Calculated properties

crystal & method & segregation free energy at grain boundaries (ΔF_seg) [eV] & segregation energy at the most favourable site [eV] & lattice volume expansion per solute atom [Å³] \\
\hline
Ta in Ti at 850 K & DFT (r2SCAN) & -0.158 & -0.173 & 1.030 \\
As-doped hcp-Co at 650 K & DFT (r2SCAN) & -0.132 & -0.223 & 3.609 \\
Rh alloyed with N (T = 650 K) & DFT (r2SCAN) & -1.047 & -1.163 & 8.607 \\
Al alloyed with Ni (T = 450 K) & DFT (r2SCAN) & -0.629 & -0.988 & -9.05 \\
Cu alloyed with Ca (T = 900 K) & DFT (r2SCAN) & -1.30 & -1.51 & 14.2 \\
Ni alloyed with Fe (T = 600 K) & DFT (r2SCAN) & -0.107 & -0.100 & 1.21 \\